Calculated properties

| Crystal | Symmetry | Functional | Result |
|---|---|---|---|
| Nb6CN5 | R32 | DFT (r2SCAN) | unit-cell volume (hexagonal axes, Z = 3) 394.0 Å³ |
| LaNiRhGe2 | I-4m2 | DFT (r2SCAN) | unit cell volume (10 atoms) 181.6 Å³ |
| ScKSe2 | P-3m1 | DFT (r2SCAN) | volume of the unit cell (Z = 1) 105.6 Å³; volume per atom 26.39 Å³ |
| orthorhombic MoCs2O4 | - | DFT (r2SCAN) | unit cell volume (28 atoms) 649.3 Å³ |
| MgFr2SeS | Ima2 | DFT (r2SCAN) | cell volume (Z = 4) 743.8 Å³ |
| IrTiSi | Pnma | PET-MAD-S 1.6 (machine-learned potential) | conventional cell volume (12 atoms) 173.9 Å³ |
| Zr4HfC4 | Cm | DFT (r2SCAN) | unit cell volume 779.8 Å³; number of atoms in the cell 54 |
| W3MoS8 | R3m | SevenNet-0+D3(BJ) (machine-learned potential) | unit cell volume (hexagonal axes) 623.8 Å³; number of atoms in the cell 36; volume per atom 17.33 Å³ |